DFT results

hexagonal La2O3, strontium-zirconium pair (Sr_La–Zr_La) / HSE06 (remark: the host may rearrange around Sr_La–Zr_La(-1); a level of Zr_La(0) may be missing) / pair binding energy for Sr_La^- + Zr_La^0 -> (Sr_La-Zr_La)^- (positive if bound) 0.16 eV
Hf2CoCu3Al2 (space group P3m1), neutral Cu vacancy (next to 3 Al, 1 Co, 3 Cu and 4 Hf), 32-atom cell / GGA-PBEsol / DOS near EF (about ±0.4 eV) 0.563 states/eV per atom
Y2RuIr (space group Fm-3m, no. 225) / r²SCAN / CIE L* 71 / CIELAB a* (+ red, − green) 8 / color parameter b* 10 / chroma (C*ab) 13
Y3RuSe (space group P21/m, no. 11) / r2SCAN+rVV10 / net spin moment 0.00 μB per atom